Computed values

| crystal | symmetry | case | theory | result |
|---|---|---|---|---|
| La2MgPt3Zn4 | P-4m2 | - | DFT (r2SCAN) | wavelength of the dip in R(λ) 440 nm; reflectance at the local minimum of the reflection spectrum 41 % |
| Sc3Zr3FeSb2 | P-62m, #189 | - | DFT (r2SCAN) | size of the Zr NMR quadrupolar coupling CQ 12.5 MHz; max. NQR freq. (Zr) 3.76 MHz; principal component of the electric field gradient at the iron site -3.04 ×10²¹ V/m²; quadrupole asymmetry parameter for iron 0.00; principal component of the electric field gradient at the antimony site 1.23 ×10²¹ V/m²; quadrupole asymmetry parameter for antimony 0.00 |
| ordered Ga0.5Al0.5Sb | P-4m2, #115 | V_Al | r2SCAN+rVV10 with HSE06 band edges | no. of unpaired electrons for defect charge -1 0.00; no. of unpaired electrons for defect charge -2 1; no. of unpaired electrons for defect charge -3 0.00 |
| orthorhombic magnesium silicon nitride | - | Si_Mg | hybrid DFT (HSE06) | ε(+2/0) − Ev 3.80 eV; Ec − ε(+2/0) 1.73 eV; ε(0/−1) − Ev 4.79 eV; Ec − ε(0/−1) 0.74 eV; ε(−1/−2) − Ev 4.89 eV; Ec − ε(−1/−2) 0.64 eV |
| (010)-oriented LMP surface | Cmcm, #63 | a half layer of O termination above Li | r2SCAN+U | surface energy 0.75 J/m² |
| C10H12IN3O | P-1 | - | r2SCAN+rVV10 | average volume of carbon atoms by Bader partitioning 10.1 Å^3; average volume of hydrogen atoms by Bader partitioning 5.1 Å^3; average volume of oxygen atoms by Bader partitioning 19.9 Å^3; average volume of nitrogen atoms by Bader partitioning 13.7 Å^3; average volume of iodine atoms by Bader partitioning 52.0 Å^3 |
| Cs5OCl2F | Cmc21, #36 | - | hybrid DFT (HSE06) | computed minimum direct energy gap 2.97 eV; computed energy gap including spin-orbit interaction 2.84 eV |
| Ag2InGaS4 | I-4, #82 | at 300 K | DFT (r2SCAN) | size of cubic forces relative to harmonic forces in per cent for classical thermal motion 22; four-phonon percentage of the total scattering rate of heat-carrying phonons 35; Wigner coherence term as a percentage of total κL 13 |